Calculated properties

crystal; method; interface spacing [Å]
Cu(001) deposited on rhombohedral trifluoride-structured AlF₃(10−10); r2SCAN+rVV10; 2.41
Ru(0001) deposited on rock salt-structured SrO(001); r2SCAN+rVV10; 2.52
Rh(111) on ZnGa2O4(001) (spinel structure); r2SCAN+rVV10; 1.74
Ca(001) deposited on C(111) (diamond type); r2SCAN+rVV10; 2.13